Computed values

## amorphous silicon barium oxynitride (Ba/(Si+Ba) = 0.25, N/(N+O) = 0.53)
r²SCAN with HSE06's shift results
remark: a learned potential made the glass
computed Tauc gap: 4.507 eV
refractive index at 633 nm: 1.833

## amorphous silicon aluminum oxynitride (Al/(Si+Al) = 0.42, N/(N+O) = 0.28)
r²SCAN with HSE06's shift results
remark: a learned potential made the glass
computed Tauc gap: 5.597 eV
refractive index at 633 nm: 1.722

## amorphous Ti0.9Ta0.1O2.05
r²SCAN with HSE06's shift results
remark: a learned potential made the glass
computed Tauc gap: 4.085 eV
refractive index at 633 nm: 2.387

## amorphous aluminum lanthanum hafnium oxynitride (La/(Al+La+Hf) = 0.17, Hf/(Al+La+Hf) = 0.1, N/(N+O) = 0.29)
r²SCAN with HSE06's shift results
remark: a learned potential made the glass
computed Tauc gap: 4.486 eV
refractive index at 633 nm: 1.947

## amorphous Hf0.37Ta0.27Te0.36O2.135
r²SCAN with HSE06's shift results
remark: a learned potential made the glass
computed Tauc gap: 4.053 eV
refractive index at 633 nm: 2.096